Computed values

Crystal	Space group	System	Theory	Remark	Result
monoclinic Mg₃BiSb	No. 11	temperature: 300 K	r2SCAN+rVV10	-	lattice thermal conductivity 2.3 W/(m K); isotopically pure lattice thermal conductivity 2.4 W/(m K); lattice thermal conductivity in 100 nm grains 1.4 W/(m K); lattice thermal diffusivity 1.8 mm²/s; isochoric heat capacity 1.32 MJ/(m³ K); heat capacity weighted anharmonic linewidth percent of frequency 2.5
monoclinic Sc₄SiPSe₂	No. 10	-	r2SCAN	-	resistivity times mean free path along worst axis 25.8 ×10⁻¹⁶ Ω m²
monoclinic YNbB₃	No. 11	-	r2SCAN	-	absorption of a small sphere in water (400 to 700 nm) 16 μm²/μm³; absorption of a small sphere in water (700 to 1350 nm) 5.0 μm²/μm³
trigonal Ca₂Ga₂O₂Se₃	No. 164	temperature: 600 K	r2SCAN+rVV10	-	lattice thermal conductivity 3.8 W/(m K); isotopically pure lattice thermal conductivity 3.8 W/(m K); lattice thermal conductivity in 100 nm grains 2.7 W/(m K); lattice thermal diffusivity 1.9 mm²/s; isochoric heat capacity 1.94 MJ/(m³ K); heat capacity weighted anharmonic linewidth percent of frequency 2.8
monoclinic CdSn₃I₆Br₂	No. 12	-	r2SCAN+rVV10	-	energy above hull 55 meV/atom; cohesive energy 2.55 eV/atom; density 5.02 g/cm³; formation energy with spin-orbit coupling -0.583 eV/atom
monoclinic K₂TlBi₂F₁₀	No. 14	-	GW (G₀W₀@HSE06)	-	calculated band gap 5.0 eV
Al4As3Sb	I212121	Sn substituting for Sb, 1 in 4	PBEsol	doubtful	net spin moment of the cell 0.174 μB; largest spin moment on one atom 0.031 μB
rhombohedral MgNiSn₂O₆	No. 146	ferromagnetic (101̄0) planes stacked antiferromagnetically	r2SCAN	-	largest spin moment on one atom 1.692 μB; energy relative to the ferromagnetic start -1.04 meV per Ni atom
rhombohedral NbV₂C₂	No. 166	-	r2SCAN	-	absorption of a small sphere in water (400 to 700 nm) 13 μm²/μm³; absorption of a small sphere in water (700 to 1350 nm) 4.8 μm²/μm³
monoclinic Co₂Ni₂Rh	No. 12	-	r2SCAN	-	elastic constant (C46) 3.2 GPa
Li2TaNbO6	R3	F on O's site, site 9b at 0.05 0.34 0.78	r2SCAN with HSE06 band edges	further charges may be stable	zero phonon line (hole capture at charge 0) 4.32 eV; relaxation energy (hole capture at charge 0) 0.75 eV; mean phonon energy (hole capture at charge 0) 93 meV; lower bound on the Huang Rhys factor (hole capture at charge 0) 8.1; classical barrier to nonradiative capture (hole capture at charge 0) 4.28 eV; emission peak if radiative (hole capture at charge 0) 3.58 eV
triclinic C₁₆H₁₇BrN₂O₄	No. 2	-	r2SCAN	-	r2SCAN gap without the coupling 2.55 eV
monoclinic Rb₂NiPd₃F₁₂	No. 5	-	r2SCAN+U shifted to the HSE06 gap	-	calculated onset above band gap 0.12 eV; onset of direct absorption at 10 per μm 2.96 eV; direct absorption at 589 nm 0.00 per μm; efficiency of an ideal solar cell 0.5 μm thick by direct absorption 10.1 %
monoclinic MoAl₄	No. 8	-	r2SCAN	-	formation energy -0.3 eV/atom
amorphous Al73Zr10Si9Li8 oxide	-	-	r2SCAN with HSE06's shift	a learned potential made the glass	calculated Tauc gap 5.785 eV; refractive index at 633 nm 1.719
rhombohedral Na₃SmBr₆	No. 148	zirconium substitutional on samarium, at the defect's most favorable μ limit	r2SCAN+rVV10 with HSE06 band edges	-	formation energy with Fermi level in mid gap -0.11 eV